Simulation summary

BaSm2Te4 in Pnma was studied in r2SCAN+rVV10, where its unit cell volume (Z = 4) equals 1023 Å³.

Within r²SCAN, AgNa2Sb in Cmcm, no. 63 is found to have a unit cell volume (16 atoms) of 419.4 Å³.

Co25Ta4 in I-43m, no. 217 was studied in r²SCAN, where its unit cell volume equals 674.0 Å³ and its number of atoms in the cell equals 58.

In2NiZr6 in P-62m, no. 189 was studied in r²SCAN, where its unit cell volume (9 atoms) equals 194.5 Å³ and its volume per atom equals 21.61 Å³.

MoTiZn4 in P4/mmm, no. 123 was studied in r²SCAN, where its unit cell volume (6 atoms) equals 86.60 Å³.

Within r2SCAN+U, MgMn8O24V3W4 in R3, no. 146 is found to have a unit cell volume (hexagonal axes) of 1326 Å³ and a number of atoms in the cell of 120.

Within r2SCAN+rVV10, CF2OTh2 in P-4m2, no. 115 is found to have a unit cell volume (Z = 1) of 96.72 Å³ and a volume per atom of 16.12 Å³.

Ge2S6V3 in R-3, no. 148 was studied in r²SCAN, where its unit cell volume (hexagonal axes) equals 618.1 Å³ and its number of formula units Z equals 3.

Within MACE-MPA-0+D3(BJ) (machine-learned potential), Mg2O6SnZr in I4/m, no. 87 is found to have a unit cell volume of 247.7 Å³ and a number of atoms in the cell of 20.

Ga5Nb2Pd in C222, no. 21 was studied in MACE-MPA-0 (machine-learned potential), where its unit cell volume equals 253.2 Å³, its number of atoms in the cell equals 16 and its volume per atom equals 15.83 Å³.

Within GGA-PBEsol, O4SiTi in F-43m, no. 216 is found to have a unit cell volume of 494.5 Å³ and a number of formula units Z of 4.

F6Mg2Sr in P-31m, no. 162 was studied in GGA-PBEsol, where its unit cell volume (9 atoms) equals 123.0 Å³ and its volume per atom equals 13.66 Å³.

Nb2Te in P4/nmm was studied in r²SCAN, where its unit cell volume (6 atoms) equals 133.5 Å³.

Within r²SCAN, CoN4VY2 in C2/m, no. 12 is found to have a unit cell volume of 375.7 Å³, a number of atoms in the cell of 32 and a volume per atom of 11.74 Å³.

Within r2SCAN+U+rVV10, AsNiO3 in P1, no. 1 is found to have a unit cell volume (10 atoms) of 118.4 Å³.

Tc5ZnGa3Si6 in Cm was studied in r²SCAN, where its unit cell volume (30 atoms) equals 397.8 Å³.

Al4As3Sb in P-43m, no. 215 was studied in GGA-PBE, where its unit cell volume equals 201.1 Å³, its number of formula units Z equals 1 and its volume per atom equals 25.14 Å³.

tetragonal GeP in I4mm was studied in GGA-PBEsol, where its unit cell volume (Z = 2) equals 69.83 Å³ and its volume per atom equals 17.46 Å³.

TaRu3Co2 in P-6m2 was studied in r²SCAN, where its unit cell volume equals 81.30 Å³ and its number of atoms in the cell equals 6.

Within B3LYP, Pb2(VO)3(SeO3)5 in Pnma is found to have a unit cell volume of 1782 Å³ and a number of formula units Z of 4.

Within r²SCAN, AlCo3Hf2 in P63/mmc, no. 194 is found to have a unit cell volume of 166.3 Å³ and a number of atoms in the cell of 12.

Within GFN1-xTB (tight binding), cubic TiS2 in Fd-3m is found to have a unit cell volume (Z = 16) of 900.9 Å³ and a volume per atom of 18.77 Å³.

CrNa2O2 in P-3m1, no. 164 was studied in r²SCAN, where its unit cell volume (Z = 2) equals 133.9 Å³ and its volume per atom equals 13.39 Å³.

Within optB86b-vdW, Pt4SbTe7 in P3m1, no. 156 is found to have a unit cell volume (12 atoms) of 299.0 Å³.

Within SevenNet-l3i5 (machine-learned potential), Co2IrPdSi2 in P4mm, no. 99 is found to have a unit cell volume (6 atoms) of 75.49 Å³.

stannite Cu2HgGeS4 in I-42m was studied in GGA-PBEsol, where its unit cell volume equals 312.1 Å³ and its number of formula units Z equals 2.

Within r2SCAN+rVV10, BiSc4Te3 in P63/mmc, no. 194 is found to have a unit cell volume (16 atoms) of 412.0 Å³.

SrHg2Sn2 in P21/m was studied in OFR2, where its unit cell volume equals 278.2 Å³, its number of formula units Z equals 2 and its volume per atom equals 27.82 Å³.

Within r²SCAN, K7Au5O2 in Immm is found to have a unit cell volume of 770.8 Å³, a number of formula units Z of 2 and a volume per atom of 27.53 Å³.

Al2Mg2Se5 in P-3m1, no. 164 was studied in r2SCAN+rVV10, where its unit cell volume (9 atoms) equals 208.3 Å³ and its volume per atom equals 23.14 Å³.

AuCu3Sn4 in C2/m was studied in MACE-MPA-0 (machine-learned potential), where its unit cell volume equals 328.4 Å³ and its number of atoms in the cell equals 16.

Within GGA-PBEsol, MoCo2Ni in Fmmm is found to have a unit cell volume of 180.0 Å³, a number of formula units Z of 4 and a volume per atom of 11.25 Å³.